Calculated properties

Formula; Space group; Case; Method; Conduction band minimum below the vacuum level [eV]
ThGeO4; I41/a; (001) surface, ending in 2 O over ThGe, from the bulk band edges; DFT-r2SCAN; 2.50